First-principles data

| Compound | Space group | System | Theory | Remark | Result | expt. |
|---|---|---|---|---|---|---|
| Ca2Fe2TaN5 | R-3m, rhombohedral | - | r2SCAN | - | volume per atom 11.1 Å³ per atom | - |
| NiSn2O5 | Cc, monoclinic | - | r2SCAN+U+rVV10 | - | volume per atom 11.7 Å³ per atom | - |
| La3SnN | P63/mmc, hexagonal | - | r2SCAN+rVV10 | - | mean ε2 over 800–2500 nm (interband only, no Drude term) 23 | - |
| Ta2Si on 6H-SiC(000-1) | - | - | r2SCAN | - | specific interfacial energy 2.12 J m-2 | - |
| MnOSe | Pnma | - | r2SCAN+rVV10 | - | net spin moment 0.00 μ_B/atom | - |
| MgTiO3 | Pnma | on the lattice of MgSiO3 | r2SCAN+rVV10 | - | computed min. direct gap 3.028 eV | unstrained MgTiO3 (R-3): band gap 3.7 eV (298 K) |
| NbW3Mo | Fmm2, orthorhombic | - | PBEsol | - | volume per atom 15.9 Å³ per atom | - |
| Mn2Fe(CN)6 | P-31m, trigonal | at 300 kelvin | r2SCAN | - | ω at 50% κ_ph accumulation (100 nm grains) 71 cm-1; ω at 90% κ_ph accumulation (100 nm grains) 160 cm-1 | - |
| RbBe2P3O10 | C2/c, monoclinic | - | r2SCAN | - | phonon free energy F_ph(50 K) 102 meV/atom; phonon free energy F_ph(100 K) 101 meV/atom; phonon free energy F_ph(200 K) 93 meV/atom; phonon free energy F_ph(298 K) 80 meV/atom; phonon free energy F_ph(600 K) 11 meV/atom; phonon free energy F_ph(1000 K) -130 meV/atom | - |
| (110) FeSO4 surface | Pnma, orthorhombic | terminated by O over O | r2SCAN+U | - | surface energy γ 0.55 J m-2 | - |
| Mo4Ir2PtAg | Pmm2, orthorhombic | - | r2SCAN | - | a-axis lattice constant 2.753 angstrom; cell parameter along the b axis 4.475 angstrom; c-axis lattice parameter 9.829 angstrom; mass density 14.69 g/cm³; mean NN distance 2.743 angstrom; mean interatomic distance between molybdenum and its 12 nearest neighbouring atoms 2.776 angstrom | - |
| La2ScMgO | P4/mmm | - | r2SCAN | - | bare Drude plasma energy 3.06 eV; lowest unscreened intraband plasma energy over electric-field directions 2.97 eV; LSPR quality factor −ε′/ε″ (λ = 633 nm) 0.19; solar energy absorption of an opaque layer 43 %; visible transmittance T_vis at a film thickness of 10 nm 27 % | - |
| Rh6In5Ga | Cmmm, orthorhombic | - | r2SCAN | - | DOS at the Fermi level 0.56 per eV per atom | - |
| Mg2Ag7Sn2Sb | Cmmm, orthorhombic | - | r2SCAN | - | zz component of the Sb electric-field-gradient tensor in its principal axis system -4.97 ×10²¹ V/m²; EFG asymmetry (Sb) 0.34; magnitude of e²qQ/h at the Sb site 65.3 MHz; highest Sb NQR frequency 19.2 MHz | - |
| Mg2Zn4Se3S2Te | P1, triclinic | - | SOGGA | - | directional harmonic mean hole mass ⟨1/m_h*⟩⁻¹ 0.380 m_0 | - |
| NbMo2PtTe8 | P2/m, monoclinic | - | LDA | doubtful: it includes the strain energy of another functional's geometry | E_form -0.14 eV/atom | - |